Computed values

Mg4Cu4AsP3 in I4mm; DFT (PBEsol); transverse speed of sound in a polycrystal: 3.031 km/s; elastic Debye temperature: 407.4 K
LaRuMnSi₂ in No. 22; MACE-MPA-0 (machine-learned potential); transverse speed of sound in a polycrystal: 2.929 km/s; elastic Debye temperature: 371.4 K
FeCo₄ in No. 166; DFT (PBEsol); transverse speed of sound in a polycrystal: 3.166 km/s; elastic Debye temperature: 481.0 K
KRb₃Mg₄Bi₄ in No. 107; DFT (PBEsol); transverse speed of sound in a polycrystal: 1.591 km/s; elastic Debye temperature: 161.2 K
CaAg₄Au in No. 160; PET-OMAD-S (machine-learned potential); transverse speed of sound in a polycrystal: 1.793 km/s; elastic Debye temperature: 224.1 K
La₂PdRh in No. 6; DFT (PBEsol); transverse speed of sound in a polycrystal: 1.503 km/s; elastic Debye temperature: 176.6 K
Ba4AgAuO4F2 in C2/m; DFT (PBEsol); transverse speed of sound in a polycrystal: 1.409 km/s; elastic Debye temperature: 169.2 K
CuIrSnS₄ in No. 74; DFT (PBEsol); transverse speed of sound in a polycrystal: 2.723 km/s; elastic Debye temperature: 342.6 K
Sr₂InBi₅ in No. 65; rVV10; transverse speed of sound in a polycrystal: 1.054 km/s; elastic Debye temperature: 110.8 K
KMgZnBO₃Cl₂ in No. 146; SevenNet-l3i5+D3(BJ) (machine-learned potential); transverse speed of sound in a polycrystal: 2.321 km/s; elastic Debye temperature: 280.5 K
Be₂AsN₃ in No. 36; DFT (PBEsol); transverse speed of sound in a polycrystal: 5.950 km/s; elastic Debye temperature: 953.0 K
ordered AlAs₀.₂₅Sb₀.₇₅ in No. 121; DFT (PBEsol); transverse speed of sound in a polycrystal: 2.737 km/s; elastic Debye temperature: 300.2 K
Sc₂TaAsO₈ in No. 65; DFT (PBEsol); transverse speed of sound in a polycrystal: 4.142 km/s; elastic Debye temperature: 615.4 K
InGa₅P₅As in No. 156; DFT (PBEsol); transverse speed of sound in a polycrystal: 3.212 km/s; elastic Debye temperature: 382.6 K
AgGeNO in No. 26; DFT (PBEsol); transverse speed of sound in a polycrystal: 2.661 km/s; elastic Debye temperature: 358.5 K
Y₄Pb₇Ge in No. 8; MACE-MPA-0 (machine-learned potential); transverse speed of sound in a polycrystal: 1.645 km/s; elastic Debye temperature: 179.6 K
NaSbTe₂ in No. 1, 58% unlike-species pairs, P1 ordering; PET-OMat-S (machine-learned potential); transverse speed of sound in a polycrystal: 1.484 km/s; elastic Debye temperature: 151.9 K
Mg₆SeS₅ in No. 6; PET-OMAD-S+D3(BJ) (machine-learned potential); transverse speed of sound in a polycrystal: 2.498 km/s; elastic Debye temperature: 297.9 K
Sc₂Co₄SnGe in No. 129; r2SCAN meta-GGA; transverse speed of sound in a polycrystal: 3.303 km/s; elastic Debye temperature: 455.6 K
Co₃Sn₄ in No. 166; DFT (PBEsol); transverse speed of sound in a polycrystal: 2.026 km/s; elastic Debye temperature: 265.8 K
TiHf₆Zr₂ in No. 38; PET-OMAD-S (machine-learned potential); transverse speed of sound in a polycrystal: 1.941 km/s; elastic Debye temperature: 234.1 K
Hg3PI3 in Pm; DFT (PBEsol); transverse speed of sound in a polycrystal: 0.955 km/s; elastic Debye temperature: 97.54 K
K₂NaBr₃ in No. 71; DFT (PBEsol); transverse speed of sound in a polycrystal: 1.746 km/s; elastic Debye temperature: 182.1 K
CoAlGe in No. 129; DFT (PBEsol); transverse speed of sound in a polycrystal: 3.358 km/s; elastic Debye temperature: 463.6 K